DFT results

Q: What does r²SCAN+U give for calcium nickel iridium oxide (Ca$_7$NiIr$_2$O$_{12}$) (R32, rhombohedral)?
A: The average vibrational frequency of the calcium atoms is 211 cm-1, the average vibrational frequency of the nickel atoms is 157 cm-1, the average vibrational frequency of the iridium atoms is 196 cm-1 and the average vibrational frequency of the oxygen atoms is 383 cm-1.

Task: estimate the DFT-r2SCAN result for a $\mathrm{In_{Zr}}$ center (15-fold site) in Mn5Si3-type Zr$_5$Si$_3$ (P6$_3$/mcm, hexagonal) (1/20 substitution).
Answer: lattice parameter a 7.983 Å, c lattice constant 5.595 Å, ⟨d⟩ from the doped site to its 15 NNs 3.277 Å and ΔV$_{atom}$/V$_{atom}$ 0.005 %

Q: What does DFT-r2SCAN give for scandium magnesium iron carbide (Sc$_2$MgFeC) (P4/mmm, tetragonal)?
A: The d ln M/d ln V is 1.93 and the bulk modulus −V(∂P/∂V) is 95.4 GPa.

Task: estimate the DFT-r2SCAN result for body-centered cubic Al.
Answer: g(E$_F$) 0.39 per eV per atom